Simulation summary

When RhReAs2Te2 (P-1, No. 2) is calculated with r2SCAN+rVV10, the conventional cell volume (12 atoms) is 242.3 Å³.
We ran r²SCAN on ReB2 (R-3m, No. 166) and found that its conventional cell volume (hexagonal axes) is 82.17 Å³ and its number of atoms in the cell is 9.
When cubic GaSb is calculated with r²SCAN, the conventional cell volume (8 atoms) is 230.6 Å³.
When Rb2LiAsF6 (Fm-3m, No. 225) is calculated with AM05, the conventional cell volume (40 atoms) is 601.0 Å³.
When TaB (Fm-3m) is calculated with rev-vdW-DF2, the conventional cell volume is 96.44 Å³ and the number of formula units Z is 4.
When NbC (F-43m, No. 216) is calculated with HISS, the conventional cell volume is 110.1 Å³ and the number of atoms in the cell is 8.
We ran CHGNet 0.3.0 (machine-learned potential) on Sc3GaO6 (R3, No. 146) and found that its conventional cell volume (hexagonal axes, Z = 3) is 367.0 Å³.
We ran r²SCAN on Sr2AlGeBi (P2_1/m, No. 11) and found that its conventional cell volume (Z = 2) is 326.8 Å³.
When Ru2Co3 (C2/m, No. 12) is calculated with MACE-MPA-0 (machine-learned potential), the conventional cell volume is 123.9 Å³, the number of formula units Z is 2 and the volume per atom is 12.39 Å³.
We ran SevenNet-0 (machine-learned potential) on HfVO4 (I-4m2, No. 119) and found that its conventional cell volume (Z = 2) is 154.0 Å³.
When LuAlO3 (P6_3/mmc, No. 194) is calculated with PET-OMAD-S (machine-learned potential) (remark: doubtful: it relaxed to a cell whose proportions differ from the given one's by over 8%), the conventional cell volume (Z = 2) is 112.8 Å³.
We ran r2SCAN-L on RhPt2 (Immm, No. 71) and found that its conventional cell volume (Z = 2) is 90.86 Å³.
We ran PET-OMat-S (machine-learned potential) on Zn3Mn (Pm-3m) (remark: not the ground state) and found that its conventional cell volume (Z = 1) is 51.74 Å³ and its volume per atom is 12.94 Å³.
When Cd4ZnHgS6 (Cm) is calculated with optB88-vdW, the conventional cell volume is 602.6 Å³, the number of atoms in the cell is 24 and the volume per atom is 25.11 Å³.
We ran r²SCAN on Ba2SrPbTe4 (P2/m) and found that its conventional cell volume is 320.9 Å³ and its number of formula units Z is 1.
We ran r²SCAN on LiMn3CrTe5 (C2/m) and found that its conventional cell volume is 962.8 Å³ and its number of formula units Z is 4.
When CaMg2As2 (P-3m1, No. 164) is calculated with MACE-MPA-0+D3(BJ) (machine-learned potential), the conventional cell volume (Z = 1) is 113.6 Å³.
When Co3GaAl2Zn (C2/m, No. 12) is calculated with PET-OMat-S (machine-learned potential), the conventional cell volume (Z = 2) is 183.5 Å³.
When Fe3CoSi4 (R3) is calculated with HSE06 (remark: doubtful), the conventional cell volume (hexagonal axes) is 266.2 Å³, the number of formula units Z is 3 and the volume per atom is 11.09 Å³.
When NbZn3Pt4 (I4/mmm, No. 139) is calculated with PET-OMat-S (machine-learned potential), the conventional cell volume (Z = 2) is 244.6 Å³.
When MgGeO3 (P2_1/m, No. 11) is calculated with HSE06+D3, the conventional cell volume is 121.4 Å³, the number of formula units Z is 2 and the volume per atom is 12.14 Å³.
We ran r2SCAN+SOC on Cu2InN (R-3m) and found that its conventional cell volume (hexagonal axes, 12 atoms) is 161.9 Å³.
When HfPtSi2 (Pmn2_1, No. 31) is calculated with PBE, the conventional cell volume is 125.4 Å³ and the number of atoms in the cell is 8.
When Ga4PAs3 (Pmm2) is calculated with GFN1-xTB (tight binding), the conventional cell volume (8 atoms) is 189.1 Å³ and the volume per atom is 23.64 Å³.